r²SCAN gives warwickite MgScO(BO3) (temp. 600 K) a frequency below which heat is carried in 100 nm grains (50%) of 126 cm-1 and a frequency below which heat is carried in 100 nm grains (90%) of 377 cm-1.
r2SCAN+rVV10 predicts that CdSnAsP (I212121, #24) (temp. 300 K) has a frequency below which heat is carried in 100 nm grains (50%) of 45 cm-1 and a frequency below which heat is carried in 100 nm grains (90%) of 111 cm-1.
r²SCAN gives Si2BP (I-42d, #122) (temp. 300 K) a frequency below which heat is carried in 100 nm grains (50%) of 187 cm-1 and a frequency below which heat is carried in 100 nm grains (90%) of 355 cm-1.
r²SCAN predicts that LaCuMgSe3 (P21/m, #11) (temp. 300 K) has a frequency below which heat is carried in 100 nm grains (50%) of 49 cm-1 and a frequency below which heat is carried in 100 nm grains (90%) of 138 cm-1.
r2SCAN+rVV10 predicts that VSe4 (C2/c, #15) (temp. 600 K) has a frequency below which heat is carried in 100 nm grains (50%) of 41 cm-1 and a frequency below which heat is carried in 100 nm grains (90%) of 85 cm-1.
r2SCAN+rVV10 predicts that CrPTeS3 (C2/m, #12) (temp. 300 K) has a frequency below which heat is carried in 100 nm grains (50%) of 47 cm-1 and a frequency below which heat is carried in 100 nm grains (90%) of 109 cm-1.
r²SCAN gives KNa2P3O9 (P-1, #2) (temp. 300 K) a frequency below which heat is carried in 100 nm grains (50%) of 48 cm-1 and a frequency below which heat is carried in 100 nm grains (90%) of 149 cm-1.